Computed values

tantalum(V) oxide (Ta$_2$O$_5$) [Pnma, orthorhombic], point defect $\mathrm{Zr_{Ta}}$ / derived from HSE06, and from the study of a defect (r2SCAN, against HSE06's band edges, with one trapped carrier's self-interaction removed) / depth of the dopant acceptor level from the nearest band edge 1.06 eV